fluorite CaF₂, Y_Ca–Y_Ca by r²SCAN -> metastable (+2/+1) thermodynamic transition level above the valence band edge 6.96 eV
BaCu₂SnSeS₃ (P1, No. 1), electrons as charge carriers by HSE06 with spin–orbit coupling -> thermopower S with 1e+18 carriers/cm³ at 300 K -351 μV/K, thermopower S with 1e+19 carriers/cm³ at 300 K -166 μV/K, thermopower S with 1e+20 carriers/cm³ at 300 K -49 μV/K, thermopower S with 1e+21 carriers/cm³ at 300 K -28 μV/K
ScTeSe₄ (C2/m, No. 12) by r²SCAN+rVV10 -> mean ε2 over 800–2500 nm (interband only, no Drude term) 7.5
Gd₃CI₃ (P2₁/m, No. 11) by r²SCAN+rVV10 -> Curie–Weiss θ -71 K